We ran r2SCAN+D3(BJ) on YCuP2Se6 (space group P-31c) and found that its hole effective mass mh* harmonically averaged over directions is 1.593 m_0.
When monoclinic PuTiF7 (space group P2_1) is calculated with DFT (r2SCAN), the separation of the two highest valence bands in the VBM spin channel is 0.00 eV.